Crystal, Symmetry, Functional, Result
C2H10Co2F4N2O6P2, C2/c, r²SCAN+rVV10, E_above_hull 40 meV per atom; cohesive energy 4.41 eV/atom; mass per unit volume 2.55 g/cm³
TiCr2La2RaO9, "Cmmm, no. 65", r²SCAN+U, E_above_hull 26 meV per atom; mass per unit volume 7.25 g/cm³; energy of formation including the spin-orbit interaction -3.204 eV/atom
Cs3Ge2Br9, "P3m1, no. 156", r²SCAN+rVV10, E_above_hull 0.0 meV per atom; cohesive energy 2.99 eV/atom; mass per unit volume 4.48 g/cm³
Au6Tl4S5, "P31m, no. 157", r²SCAN+rVV10, E_above_hull 67 meV per atom; cohesive energy 3.40 eV/atom; mass per unit volume 9.36 g/cm³; energy of formation including the spin-orbit interaction -0.170 eV/atom
lithium hexafluoroantimonate (LiSbF6), "R-3, no. 148", r²SCAN, E_above_hull 0.0 meV per atom; cohesive energy 3.92 eV/atom; mass per unit volume 3.96 g/cm³; energy of formation including the spin-orbit interaction -2.737 eV/atom
Rb6UMo4O18, C2/c, r²SCAN, E_above_hull 0.0 meV per atom; cohesive energy 5.30 eV/atom; mass per unit volume 4.27 g/cm³; energy of formation including the spin-orbit interaction -2.425 eV/atom
C14H16N2S4, C2/c, r²SCAN+rVV10, E_above_hull 184 meV per atom; cohesive energy 4.65 eV/atom; mass per unit volume 1.54 g/cm³
Cs6PbBr8, R-3, r²SCAN+rVV10, E_above_hull 31 meV per atom; cohesive energy 3.15 eV/atom; mass per unit volume 4.23 g/cm³; energy of formation including the spin-orbit interaction -1.819 eV/atom